DFT results

We ran DFT-r2SCAN on cubic ZrHgF6 [Fm-3m, No. 225] and found that its energy above the convex hull is 68 meV/atom, its E_coh per atom is 4.51 eV per atom, its mass per unit volume is 4.23 g cm⁻³ and its energy of formation including the spin-orbit interaction is -3.069 eV per atom.

In experiments on ZrK2F6 (C2/c), the density is 3.58 g/cm³ (293 K). When monoclinic ZrK2F6 [C2/c, No. 15] is calculated with DFT-r2SCAN, the energy above the convex hull is 0.0 meV/atom, the E_coh per atom is 5.10 eV per atom and the mass per unit volume is 3.64 g cm⁻³.

We ran r2SCAN+U on monoclinic V2NpCsO8 [C2/m, No. 12] and found that its energy above the convex hull is 15 meV/atom and its mass per unit volume is 4.10 g cm⁻³.

When RbPaCl5 [C2/c] is calculated with r2SCAN+rVV10, the energy above the convex hull is 59 meV/atom, the E_coh per atom is 4.32 eV per atom, the mass per unit volume is 3.73 g cm⁻³ and the energy of formation including the spin-orbit interaction is -2.280 eV per atom.

We ran r2SCAN+rVV10 on triclinic PuTlGe2Br8 [P-1, No. 2] and found that its energy above the convex hull is 72 meV/atom, its E_coh per atom is 3.20 eV per atom, its mass per unit volume is 5.00 g cm⁻³ and its energy of formation including the spin-orbit interaction is -1.003 eV per atom.

We ran r2SCAN+rVV10 on triclinic C17H16O3S [P-1, No. 2] and found that its energy above the convex hull is 186 meV/atom, its E_coh per atom is 5.03 eV per atom and its mass per unit volume is 1.48 g cm⁻³.

Measurements on TiPbO3 (distorted CaTiO3 type, P4mm) find a formation enthalpy of -286.5 kcal/mol (298 K). Measurements on TiPbO3 (macedonite, tetragonal, P4mm) find a density of 7.82 g/cm³ (natural mineral). When monoclinic TiPbO3 [C2/m, No. 12] is calculated with r2SCAN+rVV10, the energy above the convex hull is 66 meV/atom, the E_coh per atom is 5.85 eV per atom, the mass per unit volume is 7.37 g cm⁻³ and the energy of formation including the spin-orbit interaction is -2.479 eV per atom.

When Sr2ScHO3 [P4/nmm] is calculated with DFT-r2SCAN, the energy above the convex hull is 0.0 meV/atom, the E_coh per atom is 5.46 eV per atom and the mass per unit volume is 4.19 g cm⁻³.